According to MS-PBEl, neutral antisite Ti on the Ir sublattice (Ti_Ir) in Ti2CrIr (P4/mmm) (supercell size: 32 atoms) (remark: doubtful: the average over energy may be far from the value at the Fermi level itself, and can even change the other way) has an electronic density of states near the Fermi level (within about 0.4 eV) of 0.964 states/eV per atom.
At the SCAN+rVV10 level, TaWSSe3 (P-3m1) shows an electronic density of states near the Fermi level (within about 0.4 eV) of 0.317 states/eV per atom.
At the HSE level, Sc3Ru2Co (Cmmm) shows an electronic density of states near the Fermi level (within about 0.4 eV) of 0.438 states/eV per atom.
At the r²SCAN level, ZrTiCl5F (I4mm) (remark: not the ground state) shows an electronic density of states near the Fermi level (within about 0.4 eV) of 0.334 states/eV per atom, a DOS spin polarization near EF of 86.29 % and a maximum atom-resolved spin moment of 1.236 μB.
According to mBEEF, Pd9Ni2Au (P4/mmm) (pressure: 12 GPa) has an electronic density of states near the Fermi level (within about 0.4 eV) of 1.054 states/eV per atom, a DOS spin polarization near EF of -40.74 % and a maximum atom-resolved spin moment of 1.049 μB.
According to rev-vdW-DF2, CaLiGa3 (I-4m2) has an electronic density of states near the Fermi level (within about 0.4 eV) of 0.356 states/eV per atom.
According to GGA-PBEsol, Ti8NbVCo2 (I4/mmm) (+3% (001) biaxial strain, out-of-plane dimension fixed) has an electronic density of states near the Fermi level (within about 0.4 eV) of 1.661 states/eV per atom, an elastic strain energy of 25.16 meV atom⁻¹ and an average in-plane normal stress (+ tensile, − compressive) of 8.394 GPa.
According to r²SCAN, NaLiTiCrSe4 (P2/m) (m/n superlattice, m = 1, n = 1) has an electronic density of states near the Fermi level (within about 0.4 eV) of 0.331 states/eV per atom, a DOS spin polarization near EF of 98.09 % and a maximum atom-resolved spin moment of 3.261 μB.